First-principles data

LuZn3Hf3F21 (C2/c) | PBE0 | total spin moment: 0.00 μB/formula unit
CoNi₅ (C2/m) | r²SCAN+SOC | total spin moment: 5.33 μB/formula unit
LaYAl₂O₆ (Pmn2₁) | HSE06 | total spin moment: 0.00 μB/formula unit
CoIr₂Ge₄ (C2/m) | PBEsol | total spin moment: 0.39 μB/formula unit